DFT results

PtNiSi2 in Pmn2_1 by PET-OMat-S (machine-learned potential) → conventional cell volume (8 atoms) 110.6 Å³
KCdSbCl6 in P312 by PET-OMAD-S (machine-learned potential) → conventional cell volume 273.8 Å³, number of atoms in the cell 9
Ca3PbS4 in P4/mmm by MS1 → conventional cell volume 196.4 Å³, number of atoms in the cell 8
delafossite LuAgO2 by r2SCAN meta-GGA → conventional cell volume (hexagonal axes) 187.2 Å³, number of atoms in the cell 12, volume per atom 15.60 Å³
LiCu2PS4 in I-42m by r2SCAN meta-GGA → conventional cell volume (Z = 2) 285.4 Å³, volume per atom 17.84 Å³
Li2Ga2SiS6 in Cc by r2SCAN+D3(BJ)-ATM → conventional cell volume 893.6 Å³, number of formula units Z 4
TiIrRhIn in I-4m2 by vdW-DF3-opt2 → conventional cell volume 125.0 Å³, number of formula units Z 2
TcO2 in Fm-3m by optB86b-vdW → conventional cell volume (Z = 4) 113.2 Å³, volume per atom 9.430 Å³
Ge4SiC3 in R3m by r2SCAN meta-GGA → conventional cell volume (hexagonal axes, 24 atoms) 363.5 Å³
Nb2Si in I4/mcm by mBEEF → conventional cell volume 191.9 Å³, number of atoms in the cell 12, volume per atom 15.99 Å³
BaFe2S3 in Cmcm by DFT (PBEsol) → conventional cell volume (Z = 4) 456.0 Å³
KScSe2 in R-3m by r2SCAN meta-GGA → conventional cell volume (hexagonal axes, Z = 3) 314.2 Å³
CuBe2BS4 in I-4 by HSEsol → conventional cell volume (Z = 2) 224.0 Å³
LaCoTeO6 in P-31c by r2SCAN+U → conventional cell volume 232.9 Å³, number of formula units Z 2, volume per atom 12.94 Å³
ZrPtZn in Pnma by r2SCAN meta-GGA → conventional cell volume (Z = 4) 209.0 Å³
Li2MgHgN2 in R3m by r2SCAN meta-GGA → conventional cell volume (hexagonal axes) 210.5 Å³, number of formula units Z 3
KOsAs in P4/nmm by r2SCAN meta-GGA → conventional cell volume 179.2 Å³, number of atoms in the cell 6
Zr4C3N in R-3m by OFR2 → conventional cell volume (hexagonal axes, Z = 3) 305.8 Å³
BN in P-6m2 by DFT-LDA → conventional cell volume 34.27 Å³, number of atoms in the cell 4, volume per atom 8.567 Å³
NaCrS2 in P-3m1 by DFT (PBEsol) → conventional cell volume (Z = 1) 69.96 Å³, volume per atom 17.49 Å³
MgZr9In2 in P4/mmm by r2SCAN meta-GGA → conventional cell volume (Z = 1) 268.1 Å³, volume per atom 22.34 Å³
quadruple perovskite LuCu3Fe4O12 by DFT (PBE) → conventional cell volume 382.0 Å³, number of atoms in the cell 40
PbCdTe2 in P-6m2 by DFT-LDA → conventional cell volume 301.7 Å³, number of formula units Z 2
TiTaRu2 in P-6m2 by r2SCAN meta-GGA → conventional cell volume 61.25 Å³, number of formula units Z 1